Simulation summary

Within r2SCAN+rVV10 with HSE06 band edges, KLaTe2 (R-3m) is found to have a p type limit above valence band of 0.29 eV and a n type limit below conduction band of -0.40 eV.
chalcopyrite CdSnAs2 was studied in r2SCAN+rVV10 with HSE06 band edges, where its p type limit above valence band equals -0.11 eV and its n type limit below conduction band equals -0.80 eV.
V2O5 (Pnma) was studied in r2SCAN+rVV10 with HSE06 band edges (remark: only lower bounds), where its p type limit above valence band equals 2.00 eV and its n type limit below conduction band equals -0.34 eV.
HgInAsSe (R3m) was studied in r2SCAN+rVV10 with HSE06 band edges, where its p type limit above valence band equals 0.76 eV and its n type limit below conduction band equals -0.61 eV.
Within r2SCAN with HSE06 band edges, sodalite-type Ca4Al6O13 (remark: only lower bounds) is found to have a p type limit above valence band of 1.07 eV and a n type limit below conduction band of -0.97 eV.
kyawthuite (BiSbO4) was studied in r2SCAN with HSE06 band edges, where its p type limit above valence band equals 1.21 eV and its n type limit below conduction band equals 0.18 eV.
Within r2SCAN with HSE06 band edges, CaAlSiO4F (C2/c) (remark: only lower bounds) is found to have a p type limit above valence band of 1.36 eV.
Ag2GaAlO4 (P-3m1) was studied in r2SCAN with HSE06 band edges, where its p type limit above valence band equals -0.44 eV and its n type limit below conduction band equals 0.14 eV.
SrCaZnP2 (Cmc21) was studied in r2SCAN with HSE06 band edges, where its p type limit above valence band equals -0.29 eV and its n type limit below conduction band equals -0.31 eV.
Within r2SCAN+rVV10 with HSE06 band edges, MgHg3Te4 (P-43m) is found to have a p type limit above valence band of -0.04 eV and a n type limit below conduction band of -0.28 eV.
Within r2SCAN with HSE06 band edges, pyrite-type CdS2 (Pa-3) is found to have a p type limit above valence band of -0.66 eV and a n type limit below conduction band of 1.24 eV.
Within r2SCAN with HSE06 band edges, CaGa2O4 (P21/c) is found to have a p type limit above valence band of 1.61 eV and a n type limit below conduction band of -0.08 eV.